Calculated properties

Compound	Symmetry	Theory	Result
orthorhombic ordered CdS0.5Se0.25Te0.25	Pmmm, no. 47	DFT-PBEsol	volume of the conventional unit cell (8 atoms) 177.1 Å³
tetragonal Sr5In2Bi	I4/mcm, no. 140	DFT-r2SCAN	unit-cell volume 1239 Å³; number of formula units Z 4
BaSrPI	R3m	MACE-MPA-0 (machine-learned potential)	unit cell volume (hexagonal axes, Z = 3) 451.6 Å³; volume per atom 37.64 Å³
Lu3YO6	R-3	PBE0	unit cell volume (hexagonal axes) 857.4 Å³; number of atoms in the cell 60; volume per atom 14.29 Å³
tetragonal V2MnCo	P4/mmm, no. 123	DFT-r2SCAN	conventional cell volume (4 atoms) 47.64 Å³
Hf2NbV6	I41/amd	DFT-PBE	volume of the conventional unit cell 573.5 Å³; number of formula units Z 4
orthorhombic Y3AuS	Pnma, no. 62	r2SCAN+rVV10	unit cell volume 496.6 Å³; number of atoms in the cell 20
tetragonal MoB	-	DFT (LDA)	unit cell volume 160.6 Å³; number of formula units Z 8
YPt2	Fd-3m	r2SCAN+rVV10	volume of the conventional unit cell (24 atoms) 442.3 Å³; volume per atom 18.43 Å³
tetragonal Ti2MoRu	P4/mmm, no. 123	DFT-PBEsol	cell volume (4 atoms) 58.69 Å³
orthorhombic PtRh2Cu	Cmmm, no. 65	r2SCAN+SOC	volume of the conventional unit cell 109.8 Å³; number of formula units Z 2
rhombohedral K2MgOs3O12	R-3m, no. 166	DFT-r2SCAN	conventional cell volume (hexagonal axes) 797.0 Å³; number of atoms in the cell 54
trigonal ordered Mg0.5Cd0.5S0.5Se0.5	P3m1, no. 156	r2SCAN+D3(BJ)-ATM	unit cell volume 101.6 Å³; number of atoms in the cell 4
Ba7Sb3N2	I4/mmm	DFT-r2SCAN	volume of the unit cell (Z = 2) 850.1 Å³
rhombohedral Na4MnOF4	R3m, no. 160	r2SCAN+U	unit cell volume (hexagonal axes) 748.2 Å³; number of atoms in the cell 60
MnP-type WP	Pnma, no. 62	DFT-HSE06	unit cell volume 114.7 Å³; number of atoms in the cell 8
CdI2-type TiTe2	-	rev-vdW-DF2	volume of the conventional unit cell 79.99 Å³; number of atoms in the cell 3
Rb2K2Zn2SnSi	Amm2	DFT-r2SCAN	unit cell volume (16 atoms) 559.7 Å³
trigonal ordered Sr0.5Ca0.5AgP	P-3m1, no. 164	DFT-PBEsol	unit cell volume 128.2 Å³; number of atoms in the cell 6
orthorhombic ZnP2	Pna21, no. 33	DFT-HSE06	unit cell volume 239.9 Å³; number of atoms in the cell 12
beta-Sn3N4	-	PET-OMAD-S (machine-learned potential)	volume of the conventional unit cell (14 atoms) 232.3 Å³
Cd2Pb2Sb3	C2/m	r2SCAN+rVV10	unit cell volume (28 atoms) 835.8 Å³; volume per atom 29.85 Å³
cubic LaGd3Pt4Bi4	P-43m, no. 215	DFT-PBE	volume of the unit cell (Z = 1) 319.9 Å³
hexagonal KLi2Bi	P63/mmc, no. 194	r2SCAN+rVV10	unit-cell volume (8 atoms) 236.2 Å³